When a 2D sheet of ordered AuBr<sub>0.5</sub>I<sub>0.5</sub> [P4<sub>2</sub>cm, #101] (1 layer) is calculated with rVV10, the cleaving energy is 0.4 J m⁻².

When promethium at the gold position in AuAlTe<sub>2</sub> [Ibam, #72] is calculated with r2SCAN+rVV10 with HSE06 band edges (remark: further charges may be stable), the emission linewidth at 300 K for hole capture by the +1 charge state is 0.36 eV.

When Ti<sub>3</sub>RuAl<sub>2</sub>N<sub>2</sub> [P3m1, #156] is calculated with PET-MAD-S 1.6 (machine-learned potential), the lowest optical phonon frequency at Γ (imaginary shown as negative) is 81.77 cm⁻¹.

We ran r²SCAN on Ba<sub>2</sub>SeO<sub>5</sub> [I4mm, #107] and found that its heat of formation is -2.1 eV per atom.

We ran r²SCAN on YMg<sub>2</sub>Rh<sub>4</sub>Sn [R-3m, #166] and found that its mean Bader basin volume V<sub>Bader</sub> of Y is 13.3 Å³, its mean Bader basin volume V<sub>Bader</sub> of Mg is 5.4 Å³, its mean Bader basin volume V<sub>Bader</sub> of Rh is 22.6 Å³ and its mean Bader basin volume V<sub>Bader</sub> of Sn is 16.8 Å³.

We ran r²SCAN on TiTaC<sub>2</sub> [R-3m, #166] and found that its volume is 11 Å³/atom.

We ran r²SCAN on Y<sub>6</sub>GaAs<sub>2</sub>Se<sub>3</sub> [C2/m, #12] and found that its volume is 25 Å³/atom.

When ordered YGa<sub>0.5</sub>Al<sub>0.5</sub> [Fm-3m, #225] is calculated with r²SCAN, the near-Fermi-level density of states (DOS, window half-width ≈ 0.2 eV) is 0.388 states/eV per atom and the Fermi-surface average of v<sub>F</sub> is 5.072 10⁵ m/s.

When Ca<sub>2</sub>Rh<sub>4</sub>AuSb<sub>3</sub> [P-4m2, #115] is calculated with r²SCAN, the EFG V<sub>zz</sub> (Ca) is 1.20 ×10²¹ V/m², the η of the EFG at Ca is 0.32, the absolute value of eQV_zz/h at the calcium nucleus is 1.19 MHz and the highest NQR transition frequency for Ca is 0.252 MHz.

We ran r²SCAN on Tl<sub>2</sub>SnF<sub>6</sub> [P-3m1, #164] and found that its valence-band hole effective mass within the ab plane is 2.2 m_e and its m*<sub>h</sub>,∥c is 18 m_e.

When the (010) surface plane of Be<sub>2</sub>AlSbTe<sub>2</sub> [Imm2, #44] is calculated with r2SCAN+rVV10, the E<sub>surf</sub> is 0.7 J m⁻².

When CuAg<sub>3</sub>Zn<sub>2</sub>Si<sub>2</sub>S<sub>8</sub> [P1, #1] is calculated with r²SCAN, the volume is 20 Å³/atom.